Q: What does r2SCAN meta-GGA give for Mo2CoIr5 (space group Amm2)?
A: The total magnetization per formula unit is 0.00 μB.

Q: What does DFT (PBE) give for rhombohedral CdCuO₂ (space group R3m)?
A: The total magnetization per formula unit is 0.49 μB.